Crystal	Space group	Theory	Cell volume V [Å³]	Number of atoms in the cell
Zn2SiO4	I-42d	r²SCAN	318.3	28